Simulation summary

ScCu$_4$Zn$_2$Al [R$\bar{3}$m]
functional: DFT (r2SCAN)
imaginary part of the dielectric constant due to interband transitions at 0.5 eV: 101
imaginary part of the dielectric constant due to interband transitions at 0.75 eV: 52
imaginary part of the dielectric constant due to interband transitions at 1 eV: 28
imaginary part of the dielectric constant due to interband transitions at 1.25 eV: 16
imaginary part of the dielectric constant due to interband transitions at 1.5 eV: 14
imaginary part of the dielectric constant due to interband transitions at 2 eV: 15

YbNiGa4 [Cmcm]
functional: DFT (r2SCAN)
average volume of ytterbium atoms by Bader partitioning: 15.6 Å^3
average volume of nickel atoms by Bader partitioning: 14.5 Å^3
average volume of gallium atoms by Bader partitioning: 17.4 Å^3

ZrRh$_4$Zn$_2$Sn [P4/mmm]
functional: DFT (r2SCAN)
remark: metallic, and in good metals electrons carry most of the heat
B/G ratio: 2.89
longitudinal sound velocity v$_L$: 5.20 km s⁻¹
sound velocity v$_T$ (shear mode): 2.53 km s⁻¹
average speed of sound: 2.84 km s⁻¹
Debye temperature θ$_D$: 342 K
minimal lattice thermal conductivity (k$_{min}$): 0.93 W m-1 K-1

CaY$_2$Se$_2$S$_2$ [P2/m]
functional: r²SCAN+rVV10
remark: without LO-TO splitting
highest Γ-point phonon frequency: 277 cm-1

high-temperature GeS$_2$, Ge vacancy, site 4e at 0.34 0.5 0.7
functional: hybrid DFT (HSE06)
remark: further charges may be stable
(2+/+) level relative to the valence band maximum: 0.98 eV
(2+/+) level's depth below the conduction band minimum: 2.49 eV
(+/0) level relative to the valence band maximum: 1.02 eV
donor ionization energy (+/0): 2.45 eV
(0/2−) level relative to the valence band maximum: 2.53 eV
(0/2−) level's depth below the conduction band minimum: 0.94 eV

beta-SiC, N-B pair (N$_{\mathrm{C}}$–B$_{\mathrm{Si}}$)
functional: hybrid DFT (HSE06)
remark: shallow levels aren't counted
only stable charge state: 0 e

Ga$_7$PAs$_5$Sb [Cm], neutral As vacancy (site 2 of 5), 42-atom cell, from the pure elements
functional: r²SCAN+D3(BJ)-ATM
remark: doubtful
formation energy E$_f$: 3.8 eV

Cu$_2$GeS$_3$ [Imm2]
functional: DFT (r2SCAN)
atomic volume: 18 Å³ per atom

B$_4$BiAsSb$_2$ [Amm2], -0.8% biaxial strain in the (001) plane
functional: PET-OMat-S (machine-learned potential)
atomic volume: 18 Å³ per atom

Hf3Zr3AuSb2 [P-62m]
functional: DFT (r2SCAN)
ΔH$_f$: -0.6 eV/atom

RbBiZnO$_3$ [P2$_1$/m]
functional: DFT (r2SCAN)
Zn–O nearest-neighbor distance: 1.97 Å
Bi–O nearest-neighbor distance: 2.09 Å
Rb–O nearest-neighbor distance: 2.87 Å

Cs$_3$GeSe$_3$ [C2/c]
functional: r²SCAN+rVV10
B/G ratio: 1.44
longitudinal sound velocity v$_L$: 2.52 km s⁻¹
sound velocity v$_T$ (shear mode): 1.52 km s⁻¹
average speed of sound: 1.68 km s⁻¹
Debye temperature θ$_D$: 150 K
minimal lattice thermal conductivity (k$_{min}$): 0.28 W m-1 K-1

Ag2SnSbSe4 [P2/m], -2.4% biaxial strain in the (001) plane
functional: DFT (r2SCAN)
density of states within about 0.2 eV of the Fermi energy: 0.196 states/eV per atom
ΔE vs. the undeformed cell: 7.531 meV atom⁻¹
⟨σ$_∥$⟩ (tension positive): -2.207 GPa

beta-YF$_3$, holes in the valence band
functional: HSE06+SOC
remark: The holes are so heavy that they may hop rather than move in bands, which the calculation assumes
Seebeck coefficient at 600 K and a carrier concentration of 1e+18 cm⁻³: 885 μV K⁻¹
Seebeck coefficient at 600 K and a carrier concentration of 1e+19 cm⁻³: 687 μV K⁻¹
Seebeck coefficient at 600 K and a carrier concentration of 1e+20 cm⁻³: 489 μV K⁻¹
Seebeck coefficient at 600 K and a carrier concentration of 1e+21 cm⁻³: 291 μV K⁻¹

Ba$_3$As$_4$O [P2$_1$/c]
functional: r²SCAN+rVV10
principal EFG component V$_{zz}$ at the O site: 1.11 ×10²¹ V/m²
EFG asymmetry parameter η at the O site: 0.16
absolute value of the nuclear quadrupole coupling constant of oxygen: 0.687 MHz
max. NQR freq. (O): 0.205 MHz

VNb$_3$ [Fm$\bar{3}$m], on the lattice of TiNb3
functional: hybrid DFT (HSE06)
calculated VBM–CBM gap: 0.0 eV

Ba$_6$SbSe$_4$ [Cmcm]
functional: r²SCAN+rVV10
DOS at E$_F$: 0.12 per eV per atom

SrYPt$_4$Si$_4$ [P4mm]
functional: DFT (r2SCAN)
Pt–Si nearest-neighbor distance: 2.38 Å
Y–Si nearest-neighbor distance: 3.17 Å
Sr–Si nearest-neighbor distance: 3.25 Å

LaPtGa3 [I-4m2]
functional: DFT (r2SCAN)
CIELAB lightness L*: 78
a*: -3
b* value: 1
CIELAB chroma: 3

La4SiTe2S [P2/m]
functional: r²SCAN+rVV10
imaginary part of the dielectric constant due to interband transitions at 0.5 eV: 13
imaginary part of the dielectric constant due to interband transitions at 0.75 eV: 11
imaginary part of the dielectric constant due to interband transitions at 1 eV: 6.2
imaginary part of the dielectric constant due to interband transitions at 1.25 eV: 5.1
imaginary part of the dielectric constant due to interband transitions at 1.5 eV: 6.5
imaginary part of the dielectric constant due to interband transitions at 2 eV: 5.5

delta′-SrSiO$_3$, interstitial Sr, in the growth that favours it most
functional: r²SCAN with HSE06 band edges
remark: further charges may be stable
E$_f$(q = +2, E$_F$ = E$_{VBM}$): -2.94 eV
E$_f$(q = +1, E$_F$ = E$_{VBM}$): 1.95 eV
E$_f$(q = 0, E$_F$ = E$_{VBM}$): 6.83 eV

SrAu$_2$Al$_5$ [Immm]
functional: DFT (r2SCAN)
average volume of strontium atoms by Bader partitioning: 18.8 Å^3
average volume of gold atoms by Bader partitioning: 37.0 Å^3
average volume of aluminum atoms by Bader partitioning: 12.7 Å^3

Zr2Ti6Mn6Fe9Be [R-3m]
functional: DFT (r2SCAN)
atomic volume: 14 Å³ per atom

Cm$_2$SBr$_4$ [C2/c]
functional: r²SCAN+rVV10
E$_{hull}$: 7 meV atom⁻¹
cohesion energy: 4.58 eV/atom
mass density: 7.39 g/cm³
net magnetisation: 0.00 μB per formula unit
formation energy E$_f$ calculated with spin–orbit coupling (SOC): -2.080 eV/atom